DFT results

1. Ca6P3O (Cmc21): r2SCAN+rVV10 energy above hull 115 meV/atom, cohesive energy 4.26 eV/atom, states at Fermi level 0.30 per eV per atom, unenhanced Sommerfeld coefficient 7.1 mJ/(mol K²), density 2.27 g/cm³
2. ScMoGa (Imma, no. 74): r2SCAN energy above hull 74 meV/atom, cohesive energy 4.55 eV/atom, states at Fermi level 0.65 per eV per atom, unenhanced Sommerfeld coefficient 4.62 mJ/(mol K²), density 6.63 g/cm³
3. Y$_{4}$Pd$_{2}$Ag (R$\bar{3}$m, no. 166): r2SCAN energy above hull 81 meV/atom, cohesive energy 4.48 eV/atom, states at Fermi level 0.63 per eV per atom, unenhanced Sommerfeld coefficient 10.43 mJ/(mol K²), density 6.52 g/cm³
4. Pd$_{8}$Cu$_{2}$Au$_{3}$ (P2/m, no. 10): r2SCAN energy above hull 92 meV/atom, cohesive energy 3.91 eV/atom, states at Fermi level 1.03 per eV per atom, unenhanced Sommerfeld coefficient 31.5 mJ/(mol K²), density 12.98 g/cm³, formation energy with spin-orbit coupling -0.004 eV/atom
5. CaPdAuGa$_{2}$ (P4/nmm, no. 129): r2SCAN energy above hull 22 meV/atom, cohesive energy 3.76 eV/atom, states at Fermi level 0.39 per eV per atom, unenhanced Sommerfeld coefficient 4.65 mJ/(mol K²), density 8.30 g/cm³, formation energy with spin-orbit coupling -0.718 eV/atom
6. MnFeIr$_{2}$ (P4/mmm, no. 123): r2SCAN energy above hull 43 meV/atom, cohesive energy 5.83 eV/atom, states at Fermi level 0.43 per eV per atom, unenhanced Sommerfeld coefficient 4.00 mJ/(mol K²), density 15.21 g/cm³, formation energy with spin-orbit coupling -0.293 eV/atom
7. Mg4In3Al (P4/mmm): r2SCAN energy above hull 66 meV/atom, cohesive energy 2.25 eV/atom, states at Fermi level 0.37 per eV per atom, unenhanced Sommerfeld coefficient 7.04 mJ/(mol K²), density 4.43 g/cm³
8. Ca$_{2}$Ni$_{2}$Si (Immm, no. 71): r2SCAN energy above hull 21 meV/atom, cohesive energy 4.05 eV/atom, states at Fermi level 0.53 per eV per atom, unenhanced Sommerfeld coefficient 6.20 mJ/(mol K²), density 4.02 g/cm³
9. Ti$_{2}$Sn$_{3}$ (Cmce, no. 64): r2SCAN energy above hull 0.0 meV/atom, cohesive energy 4.13 eV/atom, states at Fermi level 0.39 per eV per atom, unenhanced Sommerfeld coefficient 4.65 mJ/(mol K²), density 7.17 g/cm³, formation energy with spin-orbit coupling -0.301 eV/atom
10. Na$_{4}$ThNp$_{3}$S$_{8}$ (R$\bar{3}$m, no. 166): r2SCAN energy above hull 20 meV/atom, cohesive energy 4.86 eV/atom, states at Fermi level 0.35 per eV per atom, unenhanced Sommerfeld coefficient 13.3 mJ/(mol K²), density 5.59 g/cm³, formation energy with spin-orbit coupling -1.884 eV/atom
11. Ca2Mg3Rh (R-3m): r2SCAN energy above hull 98 meV/atom, cohesive energy 2.65 eV/atom, states at Fermi level 0.30 per eV per atom, unenhanced Sommerfeld coefficient 4.26 mJ/(mol K²), density 2.98 g/cm³
12. Ba2ZnPaO6 (Fm-3m): r2SCAN energy above hull 52 meV/atom, cohesive energy 5.81 eV/atom, states at Fermi level 0.28 per eV per atom, unenhanced Sommerfeld coefficient 6.7 mJ/(mol K²), density 7.39 g/cm³, formation energy with spin-orbit coupling -2.941 eV/atom
13. MgZrNiZn (F$\bar{4}$3m, no. 216): r2SCAN energy above hull 47 meV/atom, cohesive energy 3.67 eV/atom, states at Fermi level 0.48 per eV per atom, unenhanced Sommerfeld coefficient 4.56 mJ/(mol K²), density 6.20 g/cm³
14. TaNiRhPt (I$\bar{4}$m2, no. 119): r2SCAN energy above hull 31 meV/atom, cohesive energy 6.53 eV/atom, states at Fermi level 0.70 per eV per atom, unenhanced Sommerfeld coefficient 6.60 mJ/(mol K²), density 15.76 g/cm³, formation energy with spin-orbit coupling -0.603 eV/atom
15. Y$_{3}$MnAu$_{5}$ (R$\bar{3}$, no. 148): r2SCAN energy above hull 16 meV/atom, cohesive energy 4.45 eV/atom, states at Fermi level 0.54 per eV per atom, unenhanced Sommerfeld coefficient 11.43 mJ/(mol K²), density 11.42 g/cm³, formation energy with spin-orbit coupling -0.846 eV/atom
16. Zr6PtZn5 (Immm): r2SCAN energy above hull 65 meV/atom, cohesive energy 4.34 eV/atom, states at Fermi level 0.65 per eV per atom, unenhanced Sommerfeld coefficient 18.4 mJ/(mol K²), density 8.03 g/cm³, formation energy with spin-orbit coupling -0.405 eV/atom
17. PtRhTe3 (R-3m): r2SCAN+rVV10 energy above hull 30 meV/atom, cohesive energy 4.30 eV/atom, states at Fermi level 0.51 per eV per atom, unenhanced Sommerfeld coefficient 6.05 mJ/(mol K²), density 9.60 g/cm³, formation energy with spin-orbit coupling -0.399 eV/atom
18. Rh$_{3}$In (P6$_{3}$/mmc, no. 194): r2SCAN energy above hull 56 meV/atom, cohesive energy 4.88 eV/atom, states at Fermi level 0.62 per eV per atom, unenhanced Sommerfeld coefficient 5.80 mJ/(mol K²), density 11.64 g/cm³
19. CrMnAs (P4/nmm, no. 129): r2SCAN energy above hull 33 meV/atom, cohesive energy 3.49 eV/atom, states at Fermi level 0.16 per eV per atom, unenhanced Sommerfeld coefficient 1.11 mJ/(mol K²), density 6.25 g/cm³
20. Co$_{3}$Zn$_{2}$Ga$_{2}$ (R$\bar{3}$m, no. 166): r2SCAN energy above hull 132 meV/atom, cohesive energy 3.26 eV/atom, states at Fermi level 0.55 per eV per atom, unenhanced Sommerfeld coefficient 9.10 mJ/(mol K²), density 8.23 g/cm³
21. LaPdAgAu (R3m, no. 160): r2SCAN energy above hull 61 meV/atom, cohesive energy 4.19 eV/atom, states at Fermi level 0.37 per eV per atom, unenhanced Sommerfeld coefficient 3.48 mJ/(mol K²), density 10.24 g/cm³, formation energy with spin-orbit coupling -0.612 eV/atom
22. VRh$_{5}$Zn$_{2}$ (I4/mmm, no. 139): r2SCAN energy above hull 33 meV/atom, cohesive energy 4.76 eV/atom, states at Fermi level 0.54 per eV per atom, unenhanced Sommerfeld coefficient 10.16 mJ/(mol K²), density 10.78 g/cm³
23. PdCu5Au6 (Immm): r2SCAN energy above hull 6 meV/atom, cohesive energy 3.75 eV/atom, states at Fermi level 0.28 per eV per atom, unenhanced Sommerfeld coefficient 7.9 mJ/(mol K²), density 14.99 g/cm³, formation energy with spin-orbit coupling -0.087 eV/atom
24. Li2TiIr2ZnGa2 (P-4m2): r2SCAN energy above hull 4 meV/atom, cohesive energy 4.26 eV/atom, states at Fermi level 0.51 per eV per atom, unenhanced Sommerfeld coefficient 9.52 mJ/(mol K²), density 9.81 g/cm³, formation energy with spin-orbit coupling -0.598 eV/atom
25. Sr$_{3}$Zn$_{4}$Ga$_{2}$ (C2/m, no. 12): r2SCAN energy above hull 56 meV/atom, cohesive energy 2.19 eV/atom, states at Fermi level 0.47 per eV per atom, unenhanced Sommerfeld coefficient 9.90 mJ/(mol K²), density 5.07 g/cm³
26. Ca$_{6}$AgAu$_{2}$ (Immm, no. 71): r2SCAN energy above hull 44 meV/atom, cohesive energy 2.94 eV/atom, states at Fermi level 0.71 per eV per atom, unenhanced Sommerfeld coefficient 15.03 mJ/(mol K²), density 4.52 g/cm³, formation energy with spin-orbit coupling -0.481 eV/atom
27. Ca$_{3}$Au$_{2}$Ga$_{7}$ (R$\bar{3}$m, no. 166): r2SCAN energy above hull 106 meV/atom, cohesive energy 3.24 eV/atom, states at Fermi level 0.35 per eV per atom, unenhanced Sommerfeld coefficient 9.8 mJ/(mol K²), density 7.06 g/cm³, formation energy with spin-orbit coupling -0.496 eV/atom
28. MgHf3Rh4 (R-3m): r2SCAN energy above hull 26 meV/atom, cohesive energy 6.22 eV/atom, states at Fermi level 0.75 per eV per atom, unenhanced Sommerfeld coefficient 14.16 mJ/(mol K²), density 12.06 g/cm³, formation energy with spin-orbit coupling -0.906 eV/atom
29. CuMg6MnO8 (P4/mmm): r2SCAN+U energy above hull 66 meV/atom, states at Fermi level 0.12 per eV per atom, unenhanced Sommerfeld coefficient 4.5 mJ/(mol K²), density 4.28 g/cm³
30. ZnHf6N3 (P21/m): r2SCAN energy above hull 93 meV/atom, cohesive energy 6.60 eV/atom, states at Fermi level 0.44 per eV per atom, unenhanced Sommerfeld coefficient 10.4 mJ/(mol K²), density 12.84 g/cm³, formation energy with spin-orbit coupling -1.202 eV/atom
31. Co$_{2}$FeGe (P4/mmm, no. 123): r2SCAN energy above hull 50 meV/atom, cohesive energy 4.65 eV/atom, states at Fermi level 0.24 per eV per atom, unenhanced Sommerfeld coefficient 2.24 mJ/(mol K²), density 8.77 g/cm³
32. HfTaMo$_{6}$ (Amm2, no. 38): r2SCAN energy above hull 63 meV/atom, cohesive energy 6.08 eV/atom, states at Fermi level 0.53 per eV per atom, unenhanced Sommerfeld coefficient 9.92 mJ/(mol K²), density 11.84 g/cm³, formation energy with spin-orbit coupling -0.076 eV/atom